First-principles data

formula	space group	system	functional	remark	trap level Et − Ev (-/0) [eV]	trap depth Ec − Et (-/0) [eV]
C₁₀H₆N₂O₄	P1̄	point defect F_O, site 2i at 0.29 0.43 0.92	r2SCAN+rVV10 with HSE06 band edges	further charges may be stable	2.58	0.26